According to r²SCAN+U, WCoSmNaO₆ in No. 4 has a stiffness coefficient c11 of 226 GPa, a stiffness coefficient c12 of 104 GPa, a stiffness coefficient c13 of 103 GPa, a stiffness coefficient c22 of 220 GPa, a stiffness coefficient c23 of 103 GPa and a stiffness coefficient c33 of 222 GPa.
At the HSE06 level, Zn₂AgKF₆ in No. 123 shows a theoretical smallest valence-to-conduction band gap at the same k-point of 4.982 eV.
At the r²SCAN+rVV10 level, SnHfSe₄ in No. 10 shows a Hf–Se nearest-neighbor distance of 2.67 Å and a Sn–Se nearest-neighbor distance of 2.69 Å.
At the r2SCAN level, AuAgBa₂Te₂F₂ in No. 115 shows an orientationally averaged effective hole mass (harmonic average) of 0.495 m_0.
At the r2SCAN level, MnGaSi in I4/mmm (+1% biaxial strain in the (001) plane) shows an electronic DOS in a window of about ±0.2 eV centered on the Fermi energy of 0.412 states/eV per atom, a strain energy Es of 2.529 meV per atom and a mean in-plane stress σ∥ (positive = tensile) of 3.107 GPa.
At the r²SCAN+U level, PuNa₂Cl₅ in No. 63 shows a spontaneous magnetization of 0.23 T.
At the r2SCAN level, the 3d core orbital of lanthanum in La₁₀Si₈O₃ in No. 191 (reference: fcc lanthanum, in space group 225) shows an initial-state contribution to the core-level shift of -0.10 eV.
At the r2SCAN level, ordered OsSi₀.₂₅Ge₀.₇₅ in No. 146 shows an orientationally averaged effective hole mass (harmonic average) of 0.813 m_0, a median photon energy of the optical transitions of 2.982 eV and a mixing energy relative to OsGe and OsSi in the P213 structure of 9.225 meV per atom.
At the r²SCAN+D3(BJ) level, SnMoS₂Se₂ in No. 187 shows an electronic DOS in a window of about ±0.2 eV centered on the Fermi energy of 0.293 states/eV per atom.
According to r2SCAN, Ga₃Zn₂Ag₇ in No. 10 has a Fermi-level DOS projected onto Ag 4d orbitals (per eV per Ag atom) of 0.049, a Fermi-level DOS projected onto Zn 3d orbitals (per eV per Zn atom) of 0.007, a Fermi-level DOS projected onto Ga 4s orbitals (per eV per Ga atom) of 0.097 and a Fermi-level DOS projected onto Ga 4p orbitals (per eV per Ga atom) of 0.43.
At the r²SCAN+rVV10 level, CsTbCdTe3 in Cmcm shows a bulk modulus B0 of 22 GPa.
At the r²SCAN+rVV10 shifted to the HSE06 gap level, Y2S3 in Ia-3 shows a long-wavelength refractive index of 2.32, an ε∞ of 5.40, a n(589 nm) of 2.44, a νd of 15, a direct absorption edge (α = 1 μm⁻¹) of 3.79 eV and a theoretical absorption edge offset above Eg of 0.65 eV. As measured, Y2S3 (P21/m) has a refractive index of 2.61 (at 589 nm, only one index listed).
At the r²SCAN+rVV10 level, Ga₂Hg₂I₇ in No. 1 shows an E_f of -0.37 eV per atom.
According to HSE06 + SOC, holes in BiMg2InO6 in R3 has a max. power factor/τ (T = 300 K) of 28 ×10¹⁰ W/(m K² s), a max. power factor/τ (T = 600 K) of 37 ×10¹⁰ W/(m K² s) and a max. power factor/τ (T = 900 K) of 37 ×10¹⁰ W/(m K² s).
At the r2SCAN level, Ga₂NiTa₆ in No. 189 shows a 5d-projected electron count per Ta site in the occupied bands of 4.0, an occupied Ta 5d band center relative to the Fermi level of -2.19 eV, a 3d-projected electron count per Ni site in the occupied bands of 8.6, an occupied Ni 3d band center relative to the Fermi level of -3.15 eV, a 4s-projected electron count per Ga site in the occupied bands of 1.1 and an occupied Ga 4s band center relative to the Fermi level of -7.30 eV.
According to r2SCAN, Sr2AgGa3 in Pmm2 has a ρλ figure of merit along the worst transport axis of 54.4 ×10⁻¹⁶ Ω m².
According to r2SCAN, Ni₄Mn₃Ge in No. 123 (remark: the magnetic order is undecided) has a maximum local moment m_max of 3.77 Bohr magnetons, a spontaneous magnetization of 1.68 T and a magnitude of the spin polarisation of the Fermi-level density of states of 8 %.
According to r2SCAN, Al₃Cu₃ZrSc₂ in No. 38 has an abs. cross section per particle volume (small sphere in water, 400–700 nm) of 16 μm²/μm³ and an abs. cross section per particle volume (small sphere in water, 700–1350 nm) of 5.0 μm²/μm³.
According to HSE06, TlScTe2 in R-3m has a theoretical Eg of 0.53 eV.
According to r2SCAN, TiCs₂Po₃O₁₂ in No. 166 has a me* in the ab plane of 0.52 m_0 and an electron m* (∥ c) of 0.39 m_0.
According to r2SCAN, UY₂Li₃S₆ in No. 12 has a max. atomic-sphere spin moment ms of 2.51 Bohr magnetons.
According to PBEsol, Na₂Ge₄O₉ in No. 29 has an E_f of -1.75 eV per atom.
At the r2SCAN level, SrAl2GeO6 in C2/c (at 600 K) shows an a-axis κph within one 100 nm crystallite of 1.5 W/m-K, an intragrain lattice thermal conductivity along b for a grain size of 100 nm of 1.3 W/m-K and an intragranular κ_lat along the c axis (grain size 100 nm) of 2.1 W/m-K.
According to rev-vdW-DF2, PdNa₂Br₆ in No. 148 has a bulk modulus B0 of 18 GPa.
According to r2SCAN, GaMg₄Si₃ in No. 25 has a free-carrier plasma energy without interband screening of 4.75 eV, a minimum unscreened plasma energy over polarizations of 3.95 eV, a position of the lowest plasmon resonance of 14.66 eV, an opaque-surface solar absorptance α_sol of 47 %, a visible light transmittance of a 10 nm film of 22 % and a width of the hyperbolic frequency range of 0.00 eV.
At the HSE06 level, CsNBr in No. 164 shows a theoretical smallest direct gap of 5.45 eV, a theoretical band gap with SOC of 5.20 eV and a theoretical lowest direct energy gap with spin–orbit effects of 5.33 eV.
At the r2SCAN level, GaTl₂CsF₆ in No. 166 shows a 5p-projected electron count per Cs site in the occupied bands of 5.9, an occupied Cs 5p band center relative to the valence band maximum of -5.62 eV, a 6s-projected electron count per Tl site in the occupied bands of 1.8, an occupied Tl 6s band center relative to the valence band maximum of -1.74 eV, a 6p-projected electron count per Tl site in the occupied bands of 0.4 and an occupied Tl 6p band center relative to the valence band maximum of -2.38 eV.
At the r2SCAN level, Y2NiTe in Cmcm shows an absorptive part of the interband relative permittivity at 3 eV of 8.5 and an absorptive part of the interband relative permittivity at 5 eV of 8.1.
According to HSE06, LiMoO2 in F-43m has a theoretical smallest direct gap of 3.02 eV, a ρ of 6.27 g cm⁻³ and a decomposition energy (negative if stable) of 48 meV per atom.
At the SevenNet-l3i5 (machine-learned potential) level, SnCuLiMgS₄ in No. 82 ((001) in-plane biaxial strain of +3%, no out-of-plane cell relaxation) (remark: without LO-TO splitting) shows a maximum zone-center phonon frequency (no LO-TO splitting) of 311 1/cm.
At the r²SCAN+rVV10 level, In₂CuLiSe₄ in No. 82 shows an asymmetry parameter η of the Se EFG tensor of 0.50.
At the rigid-ion Morse (force field) level, Ruddlesden-Popper SnBa₂O₄ (under uniaxial strain of +3% in the [100] direction) shows a strain energy Es of 6.636 meV per atom and a uniaxial tensile stress (negative in compression) of 4.187 GPa.